Computed values

1. NbRh6Pt2 [C2/m, monoclinic]: r²SCAN single-crystal elastic constant C11 440 GPa, single-crystal elastic constant C12 214 GPa, single-crystal elastic constant C13 157 GPa, single-crystal elastic constant C22 403 GPa, single-crystal elastic constant C23 206 GPa, single-crystal elastic constant C33 463 GPa